Simulation summary

With DFT-r2SCAN, we obtain for LaTiPt2Zn (I-4m2) an imaginary part of the interband dielectric function at 3 eV of 13 and an imaginary part of the interband dielectric function at 5 eV of 8.1.
Calculations on NiZnSn (P4/nmm) with DFT-r2SCAN yield an imaginary part of the interband dielectric function at 3 eV of 22 and an imaginary part of the interband dielectric function at 5 eV of 8.1.
Calculations on TbCo2Ge2 (I4/mmm) with DFT-r2SCAN yield an imaginary part of the interband dielectric function at 3 eV of 11 and an imaginary part of the interband dielectric function at 5 eV of 9.3.
Calculations on TiTa2Nb2B6 (Cmmm) with DFT-r2SCAN yield an imaginary part of the interband dielectric function at 3 eV of 15 and an imaginary part of the interband dielectric function at 5 eV of 12.
Calculations on Y3In3TiS8 (R-3m) with r2SCAN+rVV10 yield an imaginary part of the interband dielectric function at 0.5 eV of 1.3, an imaginary part of the interband dielectric function at 0.75 eV of 2.2, an imaginary part of the interband dielectric function at 1 eV of 4.3, an imaginary part of the interband dielectric function at 1.25 eV of 6.5, an imaginary part of the interband dielectric function at 1.5 eV of 6.7 and an imaginary part of the interband dielectric function at 2 eV of 2.6.
With DFT-r2SCAN, we obtain for CaY2S3 (Immm) an imaginary part of the interband dielectric function at 3 eV of 0.77 and an imaginary part of the interband dielectric function at 5 eV of 3.8.
With DFT-r2SCAN, we obtain for ScZr2Ni2 (C2/m) an imaginary part of the interband dielectric function at 3 eV of 14 and an imaginary part of the interband dielectric function at 5 eV of 8.3.
With DFT-r2SCAN, we obtain for MoIr5Ga4 (P4/mmm) an imaginary part of the interband dielectric function at 3 eV of 16 and an imaginary part of the interband dielectric function at 5 eV of 8.7.
With DFT-r2SCAN, we obtain for Ag2ZrSn (P4/mmm) an imaginary part of the interband dielectric function at 0.5 eV of 50, an imaginary part of the interband dielectric function at 0.75 eV of 28, an imaginary part of the interband dielectric function at 1 eV of 21, an imaginary part of the interband dielectric function at 1.25 eV of 16, an imaginary part of the interband dielectric function at 1.5 eV of 13 and an imaginary part of the interband dielectric function at 2 eV of 14.
Calculations on HfSbAs (P4/nmm) with DFT-r2SCAN yield an imaginary part of the interband dielectric function at 3 eV of 18 and an imaginary part of the interband dielectric function at 5 eV of 15.
Calculations on Ba8Cu3In4N5 (Immm) with r2SCAN+rVV10 yield an imaginary part of the interband dielectric function at 0.5 eV of 10, an imaginary part of the interband dielectric function at 0.75 eV of 5.0, an imaginary part of the interband dielectric function at 1 eV of 5.8, an imaginary part of the interband dielectric function at 1.25 eV of 8.5, an imaginary part of the interband dielectric function at 1.5 eV of 11 and an imaginary part of the interband dielectric function at 2 eV of 10.
With DFT-r2SCAN, we obtain for Mn6AlGe (P4/mmm) an imaginary part of the interband dielectric function at 3 eV of 14 and an imaginary part of the interband dielectric function at 5 eV of 9.2.
With DFT-r2SCAN, we obtain for Sr2AuZn4Al3 (P-4m2) an imaginary part of the interband dielectric function at 3 eV of 9.2 and an imaginary part of the interband dielectric function at 5 eV of 4.9.
Calculations on CaPd12Bi3 (P4/mmm) with DFT-r2SCAN yield an imaginary part of the interband dielectric function at 3 eV of 12 and an imaginary part of the interband dielectric function at 5 eV of 6.6.
With DFT-r2SCAN, we obtain for NbRuRhSn (I-4m2) an imaginary part of the interband dielectric function at 3 eV of 27 and an imaginary part of the interband dielectric function at 5 eV of 11.
Calculations on Mo2IrPd (Pmm2) with DFT-r2SCAN yield an imaginary part of the interband dielectric function at 3 eV of 28 and an imaginary part of the interband dielectric function at 5 eV of 11.
With DFT-r2SCAN, we obtain for Ba5CaMg4 (P4/mmm) an imaginary part of the interband dielectric function at 3 eV of 6.2 and an imaginary part of the interband dielectric function at 5 eV of 2.0.
Calculations on SrCuAuGe2 (I-4m2) with DFT-r2SCAN yield an imaginary part of the interband dielectric function at 3 eV of 15 and an imaginary part of the interband dielectric function at 5 eV of 6.9.
With DFT-r2SCAN, we obtain for Mg2PdCu2 (R-3m) an imaginary part of the interband dielectric function at 3 eV of 6.4 and an imaginary part of the interband dielectric function at 5 eV of 4.3.
Calculations on ScZr2AgN (P4/mmm) with DFT-r2SCAN yield an imaginary part of the interband dielectric function at 3 eV of 10 and an imaginary part of the interband dielectric function at 5 eV of 7.6.
Calculations on SrLa2In6 (P6/mmm) with DFT-r2SCAN yield an imaginary part of the interband dielectric function at 3 eV of 14 and an imaginary part of the interband dielectric function at 5 eV of 5.9.
Calculations on TaNiAu (C2/m) with DFT-r2SCAN yield an imaginary part of the interband dielectric function at 0.5 eV of 18, an imaginary part of the interband dielectric function at 0.75 eV of 21, an imaginary part of the interband dielectric function at 1 eV of 22, an imaginary part of the interband dielectric function at 1.25 eV of 21, an imaginary part of the interband dielectric function at 1.5 eV of 23 and an imaginary part of the interband dielectric function at 2 eV of 24.
Calculations on Hf2AlSi (Amm2) with DFT-r2SCAN yield an imaginary part of the interband dielectric function at 0.5 eV of 27, an imaginary part of the interband dielectric function at 0.75 eV of 18, an imaginary part of the interband dielectric function at 1 eV of 17, an imaginary part of the interband dielectric function at 1.25 eV of 16, an imaginary part of the interband dielectric function at 1.5 eV of 20 and an imaginary part of the interband dielectric function at 2 eV of 16.
With DFT-r2SCAN, we obtain for NbNi3Pd2 (Cmmm) an imaginary part of the interband dielectric function at 3 eV of 22 and an imaginary part of the interband dielectric function at 5 eV of 6.9.